Simulation summary

crystal & space group & theory & remark & magnetic moment [μB per formula unit] \\
\hline
RbOH·H$_{2}$O & Cmc2$_{1}$ & r2SCAN meta-GGA & - & 0.00 \\
Sc2Se & Pnma & r2SCAN meta-GGA & - & 0.42 \\
Ce$_{2}$Ta$_{4}$C$_{5}$ & C2/m & r2SCAN meta-GGA & - & 0.00 \\
ScPdCuAu & P4/nmm & r2SCAN meta-GGA & - & 0.00 \\
V$_{2}$As & Cmce & r2SCAN meta-GGA & - & 0.00 \\
Ba$_{2}$La$_{5}$MgGa$_{12}$ & R$\bar{3}$m & r2SCAN+rVV10 & - & 0.00 \\
BaNbO2N & P31 & r2SCAN meta-GGA & - & 0.00 \\
Sn$_{3}$Se$_{7}$ & P$\bar{1}$ & r2SCAN+rVV10 & - & 0.00 \\
La$_{3}$NiMnO$_{8}$ & Cmcm & PBE+U & - & 0.00 \\
MnGa4As4Se & R3m & HSE06 hybrid DFT & - & 0.00 \\
Fe$_{2}$VSn & Fm$\bar{3}$m & HSE06+D3 & in its own antiferromagnetic order & 0.00 \\
AgCuAl$_{2}$Se$_{4}$ & I$\bar{4}$2m & HSE06 hybrid DFT & - & 0.00 \\
Li$_{2}$FeVF$_{7}$ & Imm2 & PBE+U & another spin order may be lower & 2.00 \\
MgMnTe$_{2}$ & R3m & r2SCAN+rVV10 & - & 0.00 \\
La$_{3}$WO$_{7}$ & P2$_{1}$/m & r2SCAN+U & - & 0.00 \\
CrSe2 & Fd-3m & DFT-LDA & - & 2.17 \\
Be$_{2}$Au$_{4}$O$_{5}$(OH)$_{3}$F$_{3}$ & P2$_{1}$/m & PBE0 & - & 0.00 \\
CsRbMnHgF6 & I-4m2 & HSEsol & another spin order may be lower & 3.0 \\
FeCo$_{3}$ & Pm$\bar{3}$m & revPBE & - & 7.56 \\
Ti$_{3}$MoGa & C2/m & r2SCAN meta-GGA & - & 0.00 \\
Na$_{3}$H(OH)$_{2}$ & C2/m & r2SCAN meta-GGA & - & 0.00 \\
Ba$_{2}$CdBi$_{2}$ & Ibam & DFT (PBE) & - & 0.00 \\
TiCu2Al & Pm-3m & BEEF-vdW & another spin order may be lower & 0.71 \\
FeCu$_{5}$Pt$_{2}$ & I4/mmm & r2SCAN+rVV10 & not the ground state & 3.77 \\